Q: What does GGA-PBE give for Cu1 Ge4 K3 (Pmmn)?
A: The net magnetic moment is 0.00 μB/formula unit.

Task: estimate the r2SCAN+U result for Ag1 Fe2 O4 (P2/m).
Answer: magnetic moment per formula unit 0.3 μB

Task: estimate the r2SCAN meta-GGA result for PdGa2S4 (I4/m).
Answer: magnetic moment per formula unit 0.00 μB

Q: What does r2SCAN meta-GGA give for Ni2 Sc3 (P1̄)?
A: The total moment μ_tot is 0.00 μB per formula unit.

Q: What does r2SCAN+rVV10 give for Ce1 H1 N3 Th1 (P3m1)?
A: The magnetic moment is 0.00 μB/formula unit.

Q: What does GGA-PBEsol give for Al6 Co1 Ni3 Rh2 (Pmm2)?
A: The total spin moment is 0.44 μB per formula unit.

Task: estimate the revPBE+D3 result for YCo3B2 (P6/mmm).
Answer: magnetic moment per formula unit 0.00 μB

Task: estimate the r2SCAN meta-GGA result for La4 O13 Si4 (P1̄).
Answer: net magnetic moment 0.00 μB/formula unit

Q: What does r2SCAN meta-GGA give for Mo1 N1 Ta2 (Amm2)?
A: The net moment is 0.00 μB/formula unit.

Task: estimate the r2SCAN meta-GGA result for C1 Co1 Fe2 Nb3 (Fd3̄m).
Answer: total moment μ_tot 6.65 μB per formula unit

Task: estimate the HSEsol result for alpha-cesium lead trichloride.
Answer: net magnetic moment 0.00 μB per formula unit

Task: estimate the HISS result for antiperovskite Mn4N (Pm-3m).
Answer: magnetic moment per formula unit 15.62 μB

Q: What does r2SCAN meta-GGA give for Hf1 Os1 Si1 (P6̄2m)?
A: The total magnetic moment per formula unit is 0.00 μB.

Q: What does r2SCAN meta-GGA give for Fe1 Rh1 V6 (Cmmm)?
A: The total spin moment per formula unit is 0.79 μB.

Task: estimate the r2SCAN meta-GGA result for full-Heusler Co₂FeSi.
Answer: total moment μ_tot 5.99 μB per formula unit

Task: estimate the r2SCAN+U result for ZnCoO(PO4) (C2/c).
Answer: total spin moment 0.00 μB per formula unit

Q: What does r2SCAN meta-GGA give for Ba1 Cu4 Sb2 (R3̄m)?
A: The magnetic moment is 0.00 μB per formula unit.

Q: What does r2SCAN meta-GGA give for K1 Li3 O4 Ti1 (P1̄)?
A: The net moment per formula unit is 0.00 μB.

Task: estimate the r2SCAN meta-GGA result for C1 N3 V4 (P6₃/mmc).
Answer: total magnetic moment 0.00 μB/formula unit

Q: What does SOGGA give for FeCo2Pd2 (P-1) (remark: another spin order may be lower)?
A: The total spin moment per formula unit is 6.87 μB.

Q: What does r2SCAN+rVV10 give for F6 O1 Si1 Ti1 (P2₁)?
A: The net moment per formula unit is 0.00 μB.

Q: What does GGA-PBEsol give for Al1 Li1 Sc2 Zn4 (P4/mmm)?
A: The total magnetic moment is 0.00 μB per formula unit.

Q: What does r2SCAN meta-GGA give for Ba3 Ca5 (R3̄m)?
A: The total magnetic moment is 0.00 μB/formula unit.

Task: estimate the r2SCAN meta-GGA result for Al4 O7 Pb1 (C2/c).
Answer: total moment μ_tot 0.00 μB per formula unit